Computed values

* Tl3VSe4 (I-43m): GGA-PBE cell volume V 494.1 Å³, number of atoms in the cell 16